Calculated properties

According to DD-r2SCANH, Te_{Br} (site 2 of 2) in Cs4HClBr2 (No. 10) (on 1 of 8 sublattice sites) has a calculated highest occupied to lowest unoccupied eigenvalue gap of 3.101 eV, a net spin magnetic moment per cell of 1 Bohr magnetons and a maximum local spin moment of 0.828 Bohr magnetons.

At the HSE06 level, Ge_{Sn} (9-fold site) in Sr3Ga2Sn3 (No. 11) (on 1 of 12 sublattice sites) shows a calculated highest occupied to lowest unoccupied eigenvalue gap of 0.000 eV.

According to HISS+SOC, Bi2O2Te (I4/mmm) has a calculated highest occupied to lowest unoccupied eigenvalue gap of 0.160 eV.

At the r2SCAN level, Ga substituting for Si in BaSi2 (P4332) (6.25% Ga) shows a calculated highest occupied to lowest unoccupied eigenvalue gap of 0.000 eV.